Simulation summary

When As10Ge24Se8Te58 glass is calculated with r2SCAN+rVV10 (remark: a learned potential made the glass; this method failed its lab check; its conductivities tend to be low), the harmonic (Allen-Feldman) thermal conductivity at 100 K is 0.117 W/m-K, the harmonic (Allen-Feldman) thermal conductivity at 150 K is 0.121 W/m-K, the harmonic (Allen-Feldman) thermal conductivity at 200 K is 0.123 W/m-K, the harmonic (Allen-Feldman) thermal conductivity at 250 K is 0.124 W/m-K, the harmonic (Allen-Feldman) thermal conductivity at 400 K is 0.125 W/m-K and the harmonic (Allen-Feldman) thermal conductivity at 500 K is 0.125 W/m-K.

When NaGe2N3 (space group Cmc21) is calculated with DFT (r2SCAN), the high-frequency dielectric constant ε∞ is 4.67, the ionic dielectric constant ε_ion is 4.41, the n is 2.16, the birefringence δ is 0.088, the below-gap reflectance is 0.135 and the electronic polarizability is 9.60 Å³ per formula unit.